[PBE] MgBeC [F-43m]: magnetic moment per formula unit = 0.00 μB
[r2SCAN] Nb₂SnC MAX phase: magnetic moment per formula unit = 0.00 μB